Simulation summary

G₀W₀@r²SCAN predicts that rhombohedral Ni<sub>2</sub>Sn<sub>3</sub>O<sub>8</sub> [R-3m, rhombohedral] (start: r²SCAN) has a G₀W₀(r²SCAN) bandgap of 3.83 eV, a minimum spin-conserving direct band gap (r2SCAN+G0W0) of 3.87 eV, a CBM spin splitting (G0W0, r²SCAN starting point) of 0.00 eV and a VBM spin splitting from G0W0 with an r2SCAN starting point of 0.00 eV.